Compound, Symmetry, Method, Spacing of the two lowest conduction bands in the spin channel of the CBM [eV], Valence-band hole effective mass [m_e], DOS effective mass m*_DOS (holes) [m_e], VB effective density of states at room temperature [cm⁻³], Spacing between the uppermost valence band and the next one of like spin [eV]
GdScO3, R-3c, DFT-r2SCAN, 0.01, 0.98, 0.97, 2.4e+19, 0.51